Computed values

compound, space group, method, remark, result
TiPtGa intermetallic, P6₃/mmc, HSE, -, unit cell volume 90.87 Å³; number of formula units Z 2
ZrSSe, P-3m1, PBE+D3(BJ), -, cell volume V 134.3 Å³; number of atoms in the cell 6
ScV₂Al₄ intermetallic, I4/mmm, r²SCAN, -, volume of the unit cell 226.8 Å³; number of atoms in the cell 14; volume per atom 16.20 Å³
O'3-NaNiO2, C2/m, RPBE, -, unit cell volume (8 atoms) 85.76 Å³
Cu₂HgGeTeS₂Se, Cm, r²SCAN, -, cell volume (Z = 2) 364.9 Å³
CoTi3V2(PO4)6, P1, r²SCAN+U, -, unit cell volume 438.8 Å³; number of atoms in the cell 36; volume per atom 12.19 Å³
TiNiSi4, P2/c, MACE-MPA-0 (machine-learned potential), -, cell volume V (12 atoms) 159.6 Å³
VSe, P63/mmc, r²SCAN, not the ground state, volume of the unit cell (Z = 2) 77.13 Å³
antimony thiophosphate, P-1, r²SCAN+rVV10, -, unit cell volume 1846 Å³; number of formula units Z 12; volume per atom 25.64 Å³
ZrGe₂SiO₈, Cmmm, revPBE, -, unit cell volume (Z = 2) 250.6 Å³
strontium aluminum ruthenium oxide Sr₄AlRuO₈, Cmmm, r²SCAN, -, unit cell volume 369.6 Å³; number of formula units Z 2
Na₇SbS₆, R3, r²SCAN, -, "conventional cell volume (hexagonal axes, 42 atoms) 1044 Å³; volume per atom 24.85 Å³"
La₄O₄Se₃, Amm2, optB86b-vdW, -, cell volume 458.0 Å³; number of formula units Z 2
UTa3, Fm-3m, r²SCAN, -, volume of the unit cell 303.7 Å³; number of atoms in the cell 16
GaBNSb, Pmm2, rev-vdW-DF2, -, unit cell volume 135.8 Å³; number of atoms in the cell 8
wurtzite magnesium telluride, -, SevenNet-0+D3(BJ) (machine-learned potential), -, conventional cell volume (Z = 2) 132.1 Å³
carbon diselenide, Cmce, HSE06+D3, -, cell volume V 395.4 Å³; number of atoms in the cell 12
Bi4S2TeSeCl4, Cm, PET-OMAD-S+D3(BJ) (machine-learned potential), -, cell volume V (Z = 2) 658.3 Å³; volume per atom 27.43 Å³
calcium iridium nitride Ca₃IrN, Cmcm, r²SCAN, -, cell volume V (20 atoms) 406.0 Å³
SrAu₂Zn₂ intermetallic, P4/nmm, r²SCAN+SOC, -, cell volume V 210.8 Å³; number of atoms in the cell 10
Rh₃NiAl₄ intermetallic, P4/mmm, WC, -, unit cell volume (Z = 1) 103.7 Å³
TmOCl, R-3m, vdW-DF-cx, -, volume of the conventional unit cell (hexagonal axes) 333.4 Å³; number of formula units Z 6
cadmium silicon arsenide, P-4m2, LDA, -, cell volume V 92.64 Å³; number of formula units Z 1
Co2NbMoS6, C2/m, r²SCAN+rVV10, -, volume of the conventional unit cell (160 atoms) 2597 Å³
TiRu2, Fd-3m, WC, -, volume of the unit cell 361.5 Å³; number of formula units Z 8
CdSbAs, P3m1, optB86b-vdW, -, volume of the conventional unit cell 75.18 Å³; number of atoms in the cell 3
Cd5ZnSe6, P3m1, BEEF-vdW, -, unit-cell volume (Z = 1) 353.5 Å³
KNaBaSnO₄, P-1, MACE-MPA-0 (machine-learned potential), -, unit cell volume (Z = 2) 279.2 Å³
SrAl2S4, Cccm, r²SCAN, -, volume of the conventional unit cell 663.3 Å³; number of formula units Z 4; volume per atom 23.69 Å³
MgIn2Se4, I-4, r²SCAN+rVV10, -, conventional cell volume (Z = 2) 394.0 Å³
Sc₅Pd₄Pt₅ZnSn₄, I-4, LDA, -, unit cell volume (38 atoms) 645.6 Å³
RbGeVCl₆, P312, MACE-MPA-0+D3(BJ) (machine-learned potential), -, unit cell volume (Z = 1) 269.7 Å³